Calculated properties

formula & space group & theory & result \\
\hline
14H-CdI$_2$ & - & PET-OMat-S+D3(BJ) (machine-learned potential) & conventional cell volume (21 atoms) 750.4 Å³ \\
BiCdCl$_6$Tl & P312 & r2SCAN & conventional cell volume (Z = 1) 290.9 Å³; volume per atom 32.32 Å³ \\
Na$_2$NbO$_6$Ta & R3 & PET-OMAD-S (machine-learned potential) & conventional cell volume (hexagonal axes, 30 atoms) 357.5 Å³ \\
CaZrIr2 & P4/mmm & SOGGA & conventional cell volume (Z = 1) 72.97 Å³; volume per atom 18.24 Å³ \\
AgLaO$_8$W$_2$ & C2/m & PET-OMAD-S (machine-learned potential) & conventional cell volume 672.0 Å³; number of atoms in the cell 48 \\
Ga$_3$N$_3$Sc$_4$Ti$_2$ & C2/c & r2SCAN & conventional cell volume (Z = 4) 704.2 Å³ \\
BiGeRbS$_4$ & P2$_1$/c & r2SCAN0 & conventional cell volume 794.6 Å³; number of atoms in the cell 28; volume per atom 28.38 Å³ \\
AgCuS & Pnma & r2SCAN & conventional cell volume (12 atoms) 187.4 Å³ \\
In$_2$N$_7$Sc$_2$Y$_3$ & R$\bar{3}$m & PET-MAD-S 1.6 (machine-learned potential) & conventional cell volume (hexagonal axes) 549.6 Å³; number of formula units Z 3 \\
MoNb$_2$TaW$_4$ & C2/m & PBEsol & conventional cell volume 258.8 Å³; number of formula units Z 2 \\
CaCuGe$_3$Sr & Fmmm & r2SCAN & conventional cell volume (Z = 8) 1090 Å³ \\
ZrTaAg & P4/nmm & PET-OMAD-S (machine-learned potential) & conventional cell volume 111.9 Å³; number of atoms in the cell 6 \\